Ni2Ga3 [P-3m1], (01-11) surface by r²SCAN → H$_2$O adsorption energy ΔE$_{ads}$ in the molecular state from r2SCAN -0.47 eV
ReCoB [Pnma], (112) surface by r²SCAN → H$_2$O adsorption energy ΔE$_{ads}$ in the molecular state from r2SCAN -0.90 eV
Mg2Pt13Ag5 [C2/m], (001) surface by r²SCAN → H$_2$O adsorption energy ΔE$_{ads}$ in the molecular state from r2SCAN -0.34 eV